Calculated properties

HSE06 with spin–orbit coupling predicts that orthorhombic AlLiB14 (#74) has a Seebeck coefficient at zero doping and T = 900 K of -463 μV/K.

r2SCAN with spin–orbit coupling gives triclinic Nb3S5 (#1) (remark: The undoped crystal's own electrons and holes change the coefficient by 10 μV/K or more up to 10²⁰ per cm³ at 300 K, up to 10²⁰ at 600 K and up to 10²⁰ at 900 K, and the second set's often at heavier doping and lower temperature too. Those values hang on the overlap, and on giving electrons and holes the same relaxation time. r2SCAN can close a real gap. HSE06 gives these bands no gap) a Seebeck coefficient at zero doping and T = 300 K of 29 μV/K, a Seebeck coefficient at zero doping and T = 600 K of 64 μV/K and a Seebeck coefficient at zero doping and T = 900 K of 77 μV/K.

r2SCAN with spin–orbit coupling gives monoclinic IrSbSe4 (#12) (remark: The undoped crystal's own electrons and holes change the coefficient by 10 μV/K or more up to 10¹⁸ per cm³ at 600 K and up to 10¹⁹ at 900 K, and the second set's often at heavier doping and lower temperature too. Those values hang on the gap, and on giving electrons and holes the same relaxation time. r2SCAN usually makes a gap too narrow. HSE06 gives these bands a gap of 0.95 eV) a thermopower S (undoped, best-conducting direction, 300 K) of 740 μV/K, a thermopower S (undoped, best-conducting direction, 600 K) of 306 μV/K, a thermopower S (undoped, best-conducting direction, 900 K) of 139 μV/K, an undoped Seebeck coefficient along the second-best conducting direction at 300 K of -894 μV/K, an undoped Seebeck coefficient along the second-best conducting direction at 600 K of -212 μV/K and an undoped Seebeck coefficient along the second-best conducting direction at 900 K of -14 μV/K.

r2SCAN with spin–orbit coupling predicts that orthorhombic ZrScCuS4 (#74) (remark: The undoped crystal's own electrons and holes change the coefficient by 10 μV/K or more up to 10¹⁹ per cm³ at 300 K, up to 10²⁰ at 600 K and up to 10²⁰ at 900 K, and the second set's often at heavier doping and lower temperature too. Those values, of which some even have their sign reversed, hang on the gap, and on giving electrons and holes the same relaxation time. r2SCAN usually makes a gap too narrow. HSE06 gives these bands a gap of 0.74 eV) has a Seebeck coefficient Sc of the undoped material at 300 K of -71 μV/K, a Seebeck coefficient Sc of the undoped material at 600 K of -6 μV/K and a Seebeck coefficient Sc of the undoped material at 900 K of 20 μV/K.

r2SCAN with spin–orbit coupling gives monoclinic HfAg2Ba2Se5 (#12) (remark: The undoped crystal's own electrons and holes change the coefficient by 10 μV/K or more up to 10¹⁸ per cm³ at 600 K and up to 10¹⁹ at 900 K, and the second set's often at heavier doping and lower temperature too. Those values, of which some even have their sign reversed, hang on the gap, and on giving electrons and holes the same relaxation time. r2SCAN usually makes a gap too narrow. HSE06 gives these bands a gap of 0.85 eV) an undoped Seebeck coefficient along the third-best conducting direction at 300 K of -99 μV/K, an undoped Seebeck coefficient along the third-best conducting direction at 600 K of -77 μV/K and an undoped Seebeck coefficient along the third-best conducting direction at 900 K of -53 μV/K.

r2SCAN with spin–orbit coupling predicts that triclinic Ba2Se3S (#1) (remark: The undoped crystal's own electrons and holes change the coefficient by 10 μV/K or more up to 10¹⁹ per cm³ at 900 K, and the second set's often at heavier doping and lower temperature too. Those values, of which some even have their sign reversed, hang on the gap, and on giving electrons and holes the same relaxation time. r2SCAN usually makes a gap too narrow. HSE06 gives these bands a gap of 1.67 eV) has a thermopower S (undoped, best-conducting direction, 600 K) of -854 μV/K, a thermopower S (undoped, best-conducting direction, 900 K) of -610 μV/K, an undoped Seebeck coefficient along the second-best conducting direction at 600 K of 451 μV/K, an undoped Seebeck coefficient along the second-best conducting direction at 900 K of -50 μV/K, an undoped Seebeck coefficient along the third-best conducting direction at 600 K of 196 μV/K and an undoped Seebeck coefficient along the third-best conducting direction at 900 K of 247 μV/K.

HSE06 with spin–orbit coupling predicts that rhombohedral antimony selenide has an intrinsic Saa(300 K) of -136 μV/K, an intrinsic Saa(600 K) of -74 μV/K, a Seebeck coefficient Sc of the undoped material at 300 K of 80 μV/K, a Seebeck coefficient Sc of the undoped material at 600 K of 110 μV/K and a Seebeck coefficient Sc of the undoped material at 900 K of 172 μV/K.

r2SCAN with spin–orbit coupling predicts that orthorhombic Ba4P2O (#64) (remark: The undoped crystal's own electrons and holes change the coefficient by 10 μV/K or more up to 10¹⁸ per cm³ at 900 K, and the second set's often at heavier doping and lower temperature too. Those values hang on the gap, and on giving electrons and holes the same relaxation time. r2SCAN usually makes a gap too narrow. HSE06 gives these bands a gap of 1.58 eV) has a Seebeck coefficient at zero doping and T = 900 K of -426 μV/K.

r2SCAN with spin–orbit coupling predicts that Ag2CdGeTe2Se2 (Fmm2) (remark: The undoped crystal's own electrons and holes change the coefficient by 10 μV/K or more up to 10¹⁹ per cm³ at 300 K, up to 10²⁰ at 600 K and up to 10²⁰ at 900 K, and the second set's often at heavier doping and lower temperature too. Those values, of which some even have their sign reversed, hang on the gap, and on giving electrons and holes the same relaxation time. r2SCAN usually makes a gap too narrow. HSE06 gives these bands a gap of 0.41 eV) has a Seebeck coefficient Sc of the undoped material at 300 K of -87 μV/K, a Seebeck coefficient Sc of the undoped material at 600 K of -104 μV/K and a Seebeck coefficient Sc of the undoped material at 900 K of -116 μV/K.

r2SCAN with spin–orbit coupling gives tetragonal CdMgGe2As4 (#82) (remark: The undoped crystal's own electrons and holes change the coefficient by 10 μV/K or more up to 10¹⁸ per cm³ at 900 K, and the second set's often at heavier doping and lower temperature too. Those values hang on the gap, and on giving electrons and holes the same relaxation time. r2SCAN usually makes a gap too narrow. HSE06 gives these bands a gap of 1.10 eV) a Seebeck coefficient at zero doping and T = 600 K of -432 μV/K and a Seebeck coefficient at zero doping and T = 900 K of -288 μV/K.

r2SCAN with spin–orbit coupling predicts that triclinic AlInZnTe3Se (#1) has a thermopower S (undoped, best-conducting direction, 900 K) of 32 μV/K, an undoped Seebeck coefficient along the second-best conducting direction at 900 K of -198 μV/K and an undoped Seebeck coefficient along the third-best conducting direction at 900 K of -316 μV/K.

HSE06 with spin–orbit coupling predicts that orthorhombic MgBa3Ge2 (#72) has an intrinsic Saa(300 K) of -368 μV/K, an intrinsic Saa(600 K) of -242 μV/K, an intrinsic Saa(900 K) of -191 μV/K, a Seebeck coefficient Sb of the undoped material at 300 K of -106 μV/K, a Seebeck coefficient Sb of the undoped material at 600 K of -117 μV/K and a Seebeck coefficient Sb of the undoped material at 900 K of -144 μV/K.